barium strontium silver phosphide (BaSrAgP) (F-43m) by HLE17 → electron band mass 0.21 mₑ
cobalt manganese oxide (CoMnO2) (Pna21) by r2SCAN+U → ρ_calc 4.80 g/cm3, decomposition energy (negative if stable) 17 meV per atom
holmium nickel silicide (Ho2Ni3Si5) (Ibam) by DFT-r2SCAN → reflectance at 450 nm 48 %, reflectance at 550 nm 48 %, reflectance at 633 nm 48 %, reflectance at 650 nm 49 %
ordered RhSb0.25As0.75 (Pm) by DFT-r2SCAN → EFG tensor eigenvalue Vzz for Sb -13.9 ×10²¹ V/m², (Vxx − Vyy)/Vzz at the Sb site 0.67, absolute value of the nuclear quadrupole coupling constant of antimony 182 MHz, max. NQR freq. (Sb) 50.9 MHz
CsBiSe2 (R-3m) by r2SCAN+rVV10 shifted to the HSE06 gap → calculated energy difference ΔE (absorption onset minus band gap) 0.60 eV, direct-transition absorption onset at α = 10 × 10⁴ cm⁻¹ 2.49 eV, absorption coefficient at 589 nm from direct transitions 0.19 per μm, ideal solar cell efficiency for a 0.5 μm thick absorber with direct absorption only 13.0 %
Fm-3m SrS(100)/P4/nmm BaHfN2(001) stack by r2SCAN+rVV10 with HSE06 band edges → valence band lineup (SrS measured from BaHfN2) -0.695 eV, conduction band lineup (SrS measured from BaHfN2) 0.579 eV
Ir4SiGe (Pmn21), on the lattice of Co4SiGe by DFT-PBEsol → density of states N(E) averaged over approximately EF ± 0.4 eV 0.340 states/eV per atom, arithmetic mean of the Voigt and Reuss shear moduli 297.4 GPa, polycrystalline Young's modulus (Hill) 801.5 GPa, νH 0.348, polycrystalline longitudinal sound velocity 7.511 km s⁻¹, vt (polycrystal) 3.631 km s⁻¹
intermetallic Na3Sr2YbBi3 (Amm2) by r2SCAN+rVV10 → density of states at the Fermi level 0.089 per eV per atom
Pd2LaGeSi (I4mm) by DFT-PBEsol → lowest Γ-point phonon frequency excluding acoustic modes (imaginary reported as negative) 79.18 1/cm
Au2BaSiSe4 (I222) by r2SCAN and r2SCAN+rVV10 (remark: signs depend on the cell's orientation) → electronic contribution to the electro-optic coefficient r41 -1.24 pm/V, electronic contribution to the electro-optic coefficient r52 -1.08 pm/V, electronic contribution to the electro-optic coefficient r63 -0.99 pm/V
Sr2GeSi (Amm2) by DFT-r2SCAN → Re εr at 633 nm wavelength 14, ε2 at 633 nm 7.1
sodium strontium rhodium oxide (NaSr3RhO6) (R-3c) by DFT-HSE06 → calculated smallest direct gap 1.26 eV
intermetallic Ca6Zn5Ga (Cmmm) by DFT-r2SCAN → V/N 24.4 Å3/atom
EuK2P4O12 (I-4) by DFT-r2SCAN → E_above_hull 3 meV per atom, cohesive energy 5.29 eV per atom, ρ_calc 3.24 g/cm3
V2FeGa (F-43m) by DFT-r2SCAN → magnetization 0.66 T, Fermi-level spin polarization -30 %
YBO2Se (Cmc21), Zr dopant on an Y site (Zr_Y) by r2SCAN with HSE06 band edges → (0/+) CTL above the VBM 2.15 eV, (0/+) CTL below the CBM 1.13 eV, (-/0) CTL above the VBM 2.93 eV, (-/0) CTL below the CBM 0.36 eV